At the r2SCAN+rVV10 level, Ru2La2I (P63/mmc, hexagonal) shows a magnitude of e²qQ/h at the Ru site of 56.1 MHz, a position of the highest-frequency peak in the ruthenium NQR spectrum of 16.8 MHz, a main component V_zz of the EFG tensor at I of 6.57 ×10²¹ V/m², a η_Q(I) of 0.00, a magnitude of e²qQ/h at the I site of 109 MHz and a position of the highest-frequency peak in the iodine NQR spectrum of 32.8 MHz. According to r2SCAN meta-GGA, mercury(II) hydroxide fluoride (P212121, orthorhombic) has a conduction-band Fröhlich electron–phonon coupling constant of 2.58, a conduction-band polaron binding energy of 115 meV, an electron polaron mass of 0.97 mₑ, a Fröhlich polaron coupling constant for holes of 4.87, a polaron binding energy E_p (holes) of 228 meV and a hole effective mass including the polaron correction of 8.5 mₑ. At the HSE06 hybrid DFT level, Ta3Sr2Ba5O15 (I4, tetragonal) shows a calculated spin-resolved band gap (one channel) of 5.71 eV. According to DFT (PBEsol), SnNb8 (I4/mmm, tetragonal) (remark: without LO-TO splitting) has a highest optical phonon frequency at Γ of 223 cm^-1. At the r2SCAN meta-GGA level, TiZrAsP (P-6m2, hexagonal) shows a resistivity–mean free path product along the worst axis of 45.3 ×10⁻¹⁶ Ω m². According to r2SCAN meta-GGA, Sr3B6O11F2 (P21) has a formation energy from the elements of -3.05 eV per atom. According to r2SCAN+rVV10, Bi2InAg (P4/mmm, tetragonal) has an average Bader volume per Ag atom of 20.4 Å^3, an average Bader volume per In atom of 26.9 Å^3 and an average Bader volume per Bi atom of 29.4 Å^3. According to DFT (PBEsol), IrRbS2 (R-3m, rhombohedral) has a formation energy from the elements of -0.75 eV per atom. At the r2SCAN meta-GGA level, Cr7Te8 (C2/m, monoclinic) shows a volume of 24.4 Å^3/atom. At the r2SCAN meta-GGA level, Zr2S3 (P-31c) shows an average Bader volume per Zr atom of 13.3 Å^3 and an average Bader volume per S atom of 26.3 Å^3. According to r2SCAN+rVV10, Bi3AlTe6 (Cmc21) has an electron density-of-states effective mass of 0.71 mₑ, a conduction-band effective DOS at room temperature of 1.5e+19 cm⁻³, an energy offset of the second conduction band from the first of 0.00 eV, an effective mass of holes of 0.65 mₑ, a hole DOS effective mass of 1.8 mₑ and an effective density of states in the valence band at room temperature of 6e+19 cm⁻³. According to r2SCAN meta-GGA, PdFe4Ta (F-43m, cubic) has an ε_2 at 0.5 eV excluding the intraband (Drude) term of 81, an ε_2 at 0.75 eV excluding the intraband (Drude) term of 87, an ε_2 at 1 eV excluding the intraband (Drude) term of 53, an ε_2 at 1.25 eV excluding the intraband (Drude) term of 45, an ε_2 at 1.5 eV excluding the intraband (Drude) term of 38 and an ε_2 at 2 eV excluding the intraband (Drude) term of 27.